Simulation summary

Crystal	Space group	Case	Method	Remark	Result
Ga1 O6 Sr2 Ta1	I4/m	hole self-trapping	r2SCAN	-	self-trapping energy 0.38 eV; level position above the VBM 1.46 eV; distortion energy E_dist 1.08 eV; barrier height for site-to-site hopping 0.21 eV
Be2Ge2As3P	C2	self-trapped electron	r2SCAN	no self-trapped carrier was found	self-trapping energy 0.00 eV
YSbS3	P21/m	self-trapped hole	r2SCAN+rVV10	no self-trapped carrier was found	self-trapping energy 0.00 eV
Al1 F6 Y1	Fm-3m	hole self-trapping	r2SCAN	-	self-trapping energy 1.68 eV; level position above the VBM 4.11 eV; distortion energy E_dist 2.43 eV; barrier height for site-to-site hopping 0.35 eV
Cs1 O8 Se2 Y1	P-3m1	self-localized electron	r2SCAN	The perfect crystal gains by a distortion that a defect or a carrier set off in another calculation, so it is probably unstable at 0 K, and these numbers are for the undistorted form	self-trapping energy 1.61 eV; level position below the CBM 4.16 eV; distortion energy E_dist 2.55 eV; barrier height for site-to-site hopping 1.04 eV
half-Heusler ZrNiSn	F-43m	self-trapped electron	r2SCAN	no self-trapped carrier was found	self-trapping energy 0.00 eV
pseudowollastonite (CaSiO3)	C2/c	self-trapped hole	r2SCAN	-	self-trapping energy 1.05 eV; level position above the VBM 2.76 eV; distortion energy E_dist 1.71 eV; barrier height for site-to-site hopping 0.66 eV
Ru2HfSi	Fm-3m	self-trapped electron	r2SCAN	no self-trapped carrier was found	self-trapping energy 0.00 eV
HoMoB4	Pbam	self-trapped hole	r2SCAN	no self-trapped carrier was found	self-trapping energy 0.00 eV
Bi3 La1 Mg3	R-3	hole self-trapping	r2SCAN+rVV10	no self-trapped carrier was found	self-trapping energy 0.00 eV
1T-ZrS2	P-3m1	self-trapped hole	r2SCAN+rVV10	no self-trapped carrier was found	self-trapping energy 0.00 eV
ordered Mg0.5Hg0.25Zn0.25S	I-42m	self-localized electron	r2SCAN	no self-trapped carrier was found	self-trapping energy 0.00 eV